orthorhombic Na₉Cu₇O₈ [#38], temperature: 300 / Boltzmann equation in r2SCAN+U / r2SCAN+U direction-averaged lattice thermal conductivity κ_L at 300 K 2.27 W/m-K / lattice thermal conductivity along the least conductive direction at 300 K (BTE, r2SCAN+U) 1.64 W/m-K / r2SCAN+U Boltzmann-transport phonon thermal conductivity anisotropy factor (highest/lowest direction) at T = 300 K 1.82 / mean relative phonon linewidth at 300 K (BTE, r2SCAN+U) 2.98 % / wave-like tunneling fraction of the lattice thermal conductivity at 300 K from the Boltzmann transport equation with r2SCAN+U 15.11 %
delafossite CuCoO₂, temperature: 300 / Boltzmann equation in r2SCAN+U / r2SCAN+U direction-averaged lattice thermal conductivity κ_L at 300 K 117.5 W/m-K / lattice thermal conductivity along the least conductive direction at 300 K (BTE, r2SCAN+U) 112.74 W/m-K / r2SCAN+U Boltzmann-transport phonon thermal conductivity anisotropy factor (highest/lowest direction) at T = 300 K 1.06 / mean relative phonon linewidth at 300 K (BTE, r2SCAN+U) 1.59 % / wave-like tunneling fraction of the lattice thermal conductivity at 300 K from the Boltzmann transport equation with r2SCAN+U 0.07 %